First-principles data

BaCaAg2Zn2 in P-3m1 by r2SCAN meta-GGA => mean Ba Bader volume 30.7 Å³, mean Ca Bader volume 14.1 Å³, mean Ag Bader volume 30.1 Å³, mean Zn Bader volume 23.9 Å³
Ba2CoMoO6 (barium cobalt molybdenum oxide) in Fm-3m, no. 225 by r²SCAN+U => Ba phonon band center 109 cm⁻¹, Co phonon band center 192 cm⁻¹, Mo phonon band center 270 cm⁻¹, O phonon band center 393 cm⁻¹